| crystal | symmetry | theory | result |
|---|---|---|---|
| Cs₂MnF₅ | P4/mmm, no. 123 | HISS | unit cell volume 175.8 Å³; number of atoms in the cell 8; volume per atom 21.97 Å³ |
| SnSi₄C₃Ge₂ | Cm, no. 8 | DFT (PBEsol) | unit cell volume (Z = 2) 296.5 Å³; volume per atom 14.83 Å³ |
| SnZnTe₂ | Cm, no. 8 | DFT (PBEsol) | unit cell volume (8 atoms) 219.8 Å³; volume per atom 27.47 Å³ |
| SiO₂ | P3₁21, no. 152 | r2SCAN+rVV10 | unit cell volume 110.5 Å³; number of formula units Z 3; volume per atom 12.28 Å³ |